Au4InGeSb2 [Fmmm] by r²SCAN => unit cell volume 711.7 Å³, number of atoms in the cell 32, volume per atom 22.24 Å³
CuPS [No. 31] by MACE-MPA-0 (machine-learned potential) => unit cell volume 98.19 Å³, number of formula units Z 2
Hf15AgGe16 [Cm] by r²SCAN => unit cell volume (64 atoms) 1168 Å³
manganese oxide (MnO) [No. 186] by HSE (remark: not the ground state) => unit cell volume (8 atoms) 109.6 Å³
sodium rubidium hydride (NaRb3H4) [No. 47] by LDA => unit cell volume 174.7 Å³, number of formula units Z 1, volume per atom 21.83 Å³
NiCN2 [No. 194] by r²SCAN => unit cell volume (Z = 2) 78.40 Å³
cesium lead cadmium bromide (Cs2PbCdBr6) [No. 123] by GGA-PBEsol => unit cell volume 368.8 Å³, number of formula units Z 1
zirconium titanium nitride (ZrTi3N4) [No. 65] by PET-OMat-S (machine-learned potential) => unit cell volume 164.6 Å³, number of formula units Z 2
Ti2SnCGe2 [No. 156] by rev-vdW-DF2 => unit cell volume (Z = 1) 113.5 Å³
SnGe6Si [No. 8] by GGA-PBEsol => unit cell volume 382.4 Å³, number of formula units Z 2, volume per atom 23.90 Å³
RbCdInCl6 [P312] by optPBE-vdW => unit cell volume (Z = 1) 281.8 Å³
delafossite YCuO2 [R-3m] by r²SCAN+rVV10 => unit cell volume (hexagonal axes, 12 atoms) 182.2 Å³
SrPtIn intermetallic [No. 62] by r²SCAN => unit cell volume (12 atoms) 293.9 Å³
ClF2 [No. 1] by r²SCAN+rVV10 => unit cell volume 106.9 Å³, number of atoms in the cell 6
C18H12N2O2 [No. 2] by rVV10 => unit cell volume (Z = 1) 320.1 Å³, volume per atom 9.415 Å³
Hg2SeTe [No. 166] by MACE-MPA-0 (machine-learned potential) => unit cell volume (hexagonal axes, 12 atoms) 324.9 Å³, volume per atom 27.08 Å³
platinum gold zirconium oxide (Pt2Au2ZrO5) [No. 11] by r²SCAN => unit cell volume 547.6 Å³, number of atoms in the cell 40, volume per atom 13.69 Å³
Sn2GeSiO8 [C2/m] by PET-MAD-S 1.6 (machine-learned potential) => unit cell volume 246.5 Å³, number of formula units Z 2, volume per atom 10.27 Å³
cubic ZrBaO3 by GGA-PBE => unit cell volume 75.55 Å³, number of atoms in the cell 5
cubic BSb by LDA => unit cell volume (8 atoms) 139.6 Å³
lithium magnesium zinc arsenide (Li5MgZnAs3) [No. 156] by r²SCAN => unit cell volume 167.6 Å³, number of formula units Z 1, volume per atom 16.76 Å³
α-CaF2 by PET-MAD-S 1.6 (machine-learned potential) => unit cell volume (Z = 4) 162.0 Å³
Ba7GeTa32O88 [No. 149] by r²SCAN => unit cell volume (128 atoms) 1711 Å³
V2Pt intermetallic [No. 69] by GGA-PBEsol (remark: doubtful: it relaxed to a cell whose proportions differ from the given one's by over 8%) => unit cell volume (Z = 4) 164.5 Å³
In4Se3S [No. 156] by PBE+D3 => unit cell volume 232.0 Å³, number of formula units Z 1, volume per atom 29.01 Å³
InAlBi2 [P3m1] by GGA-PBEsol => unit cell volume 139.0 Å³, number of formula units Z 1
HgSb2Se2Cl2 [No. 12] by PET-OMat-S (machine-learned potential) (remark: doubtful: it relaxed to a cell whose proportions differ from the given one's by over 8%) => unit cell volume (14 atoms) 449.4 Å³
CuAlSnTe4 [I-4] by r²SCAN+SOC => unit cell volume (14 atoms) 445.2 Å³
CaYCu4 intermetallic [No. 44] by r²SCAN => unit cell volume (12 atoms) 215.2 Å³, volume per atom 17.93 Å³
Ho4NiGa12 [Im-3m] by r²SCAN => unit cell volume (Z = 2) 607.9 Å³, volume per atom 17.88 Å³
zinc-blende CdTe [F-43m] by r²SCAN => unit cell volume (Z = 4) 282.0 Å³
zinc-blende GaP [F-43m] by GGA-PBEsol => unit cell volume 161.3 Å³, number of atoms in the cell 8